{"formula": "zinc tantalate (ZnTa2O6)", "sg": "Pbcn, #60", "xc": "r²SCAN", "50 K vibrational entropy [J/(mol K)]": 14.4, "100 K vibrational entropy [J/(mol K)]": 47.7, "200 K vibrational entropy [J/(mol K)]": 118.8, "298 K vibrational entropy [J/(mol K)]": 180.0, "600 K vibrational entropy [J/(mol K)]": 314.1, "1000 K vibrational entropy [J/(mol K)]": 423.0}
{"formula": "Cu₂Se₂SnTe₂Zn", "sg": "Fmm2, #42", "xc": "r²SCAN+rVV10", "50 K vibrational entropy [J/(mol K)]": 51.2, "100 K vibrational entropy [J/(mol K)]": 130.4, "200 K vibrational entropy [J/(mol K)]": 246.4, "298 K vibrational entropy [J/(mol K)]": 320.8, "600 K vibrational entropy [J/(mol K)]": 457.6, "1000 K vibrational entropy [J/(mol K)]": 559.2}
{"formula": "CuAsTeO6", "sg": "P-31c", "xc": "r²SCAN", "50 K vibrational entropy [J/(mol K)]": 18.0, "100 K vibrational entropy [J/(mol K)]": 51.3, "200 K vibrational entropy [J/(mol K)]": 117.9, "298 K vibrational entropy [J/(mol K)]": 177.3, "600 K vibrational entropy [J/(mol K)]": 310.5, "1000 K vibrational entropy [J/(mol K)]": 419.4}
{"formula": "BBaLaS₄", "sg": "P2₁/m, #11", "xc": "r²SCAN", "50 K vibrational entropy [J/(mol K)]": 27.3, "100 K vibrational entropy [J/(mol K)]": 74.2, "200 K vibrational entropy [J/(mol K)]": 152.6, "298 K vibrational entropy [J/(mol K)]": 210.0, "600 K vibrational entropy [J/(mol K)]": 322.7, "1000 K vibrational entropy [J/(mol K)]": 409.5}
{"formula": "Co2GaAl", "sg": "Fm-3m", "xc": "r²SCAN", "50 K vibrational entropy [J/(mol K)]": 3.2, "100 K vibrational entropy [J/(mol K)]": 20.8, "200 K vibrational entropy [J/(mol K)]": 63.6, "298 K vibrational entropy [J/(mol K)]": 96.8, "600 K vibrational entropy [J/(mol K)]": 162.4, "1000 K vibrational entropy [J/(mol K)]": 212.4}
{"formula": "HfMnO₁₂S₃", "sg": "R3c, #161", "xc": "r²SCAN+U", "50 K vibrational entropy [J/(mol K)]": 37, "100 K vibrational entropy [J/(mol K)]": 107, "200 K vibrational entropy [J/(mol K)]": 230, "298 K vibrational entropy [J/(mol K)]": 328, "600 K vibrational entropy [J/(mol K)]": 552, "1000 K vibrational entropy [J/(mol K)]": 746}
{"formula": "NaH₂PO₄·2H₂O", "sg": "P2₁2₁2₁, #19", "xc": "r²SCAN", "50 K vibrational entropy [J/(mol K)]": 17, "100 K vibrational entropy [J/(mol K)]": 56, "200 K vibrational entropy [J/(mol K)]": 133, "298 K vibrational entropy [J/(mol K)]": 196, "600 K vibrational entropy [J/(mol K)]": 346, "1000 K vibrational entropy [J/(mol K)]": 482}
{"formula": "Lu2MgS4", "sg": "Fd-3m", "xc": "r²SCAN", "50 K vibrational entropy [J/(mol K)]": 23.1, "100 K vibrational entropy [J/(mol K)]": 67.9, "200 K vibrational entropy [J/(mol K)]": 151.2, "298 K vibrational entropy [J/(mol K)]": 212.1, "600 K vibrational entropy [J/(mol K)]": 328.3, "1000 K vibrational entropy [J/(mol K)]": 415.8}
{"formula": "TlCu(SO4)(OH)", "sg": "P21/m", "xc": "r²SCAN+rVV10", "50 K vibrational entropy [J/(mol K)]": 36.9, "100 K vibrational entropy [J/(mol K)]": 81.0, "200 K vibrational entropy [J/(mol K)]": 150.3, "298 K vibrational entropy [J/(mol K)]": 203.4, "600 K vibrational entropy [J/(mol K)]": 323.1, "1000 K vibrational entropy [J/(mol K)]": 424.8}
{"formula": "hexagonal WSi2", "sg": "P6222", "xc": "r²SCAN", "50 K vibrational entropy [J/(mol K)]": 2.7, "100 K vibrational entropy [J/(mol K)]": 13.8, "200 K vibrational entropy [J/(mol K)]": 42.0, "298 K vibrational entropy [J/(mol K)]": 65.7, "600 K vibrational entropy [J/(mol K)]": 113.4, "1000 K vibrational entropy [J/(mol K)]": 150.9, "expt.": "WSi2 (I4/mmm): standard entropy = 15.3 cal/(mol K) (298 K)"}
{"formula": "magnesium phosphide (Mg3P2)", "sg": "P4₂/nmc, #137", "xc": "r²SCAN", "50 K vibrational entropy [J/(mol K)]": 6.0, "100 K vibrational entropy [J/(mol K)]": 29.0, "200 K vibrational entropy [J/(mol K)]": 81.5, "298 K vibrational entropy [J/(mol K)]": 123.0, "600 K vibrational entropy [J/(mol K)]": 204.0, "1000 K vibrational entropy [J/(mol K)]": 266.5, "expt.": "Mg3P2 (Ia-3): standard entropy = 77 J/(mol K) (298 K)"}
{"formula": "BaAs2O6", "sg": "P63/mcm", "xc": "r²SCAN", "50 K vibrational entropy [J/(mol K)]": 11.7, "100 K vibrational entropy [J/(mol K)]": 39.6, "200 K vibrational entropy [J/(mol K)]": 100.8, "298 K vibrational entropy [J/(mol K)]": 156.6, "600 K vibrational entropy [J/(mol K)]": 285.3, "1000 K vibrational entropy [J/(mol K)]": 392.4}
{"formula": "B₆CdO₁₈Sr₆Zr", "sg": "R-3, #148", "xc": "r²SCAN", "50 K vibrational entropy [J/(mol K)]": 51, "100 K vibrational entropy [J/(mol K)]": 182, "200 K vibrational entropy [J/(mol K)]": 435, "298 K vibrational entropy [J/(mol K)]": 634, "600 K vibrational entropy [J/(mol K)]": 1072, "1000 K vibrational entropy [J/(mol K)]": 1443}
{"formula": "C₅H₈F₄N₂O", "sg": "C2/c, #15", "xc": "r²SCAN+rVV10", "50 K vibrational entropy [J/(mol K)]": 36, "100 K vibrational entropy [J/(mol K)]": 88, "200 K vibrational entropy [J/(mol K)]": 174, "298 K vibrational entropy [J/(mol K)]": 244, "600 K vibrational entropy [J/(mol K)]": 426, "1000 K vibrational entropy [J/(mol K)]": 610}
{"formula": "MnO₅Ti₂", "sg": "C2/c, #15", "xc": "r²SCAN+U", "50 K vibrational entropy [J/(mol K)]": 5.6, "100 K vibrational entropy [J/(mol K)]": 27.2, "200 K vibrational entropy [J/(mol K)]": 86.4, "298 K vibrational entropy [J/(mol K)]": 140.8, "600 K vibrational entropy [J/(mol K)]": 260.0, "1000 K vibrational entropy [J/(mol K)]": 356.8}
{"formula": "GaO₃Y", "sg": "C2/c, #15", "xc": "r²SCAN", "50 K vibrational entropy [J/(mol K)]": 6.5, "100 K vibrational entropy [J/(mol K)]": 25.0, "200 K vibrational entropy [J/(mol K)]": 65.5, "298 K vibrational entropy [J/(mol K)]": 100.5, "600 K vibrational entropy [J/(mol K)]": 175.5, "1000 K vibrational entropy [J/(mol K)]": 236.5}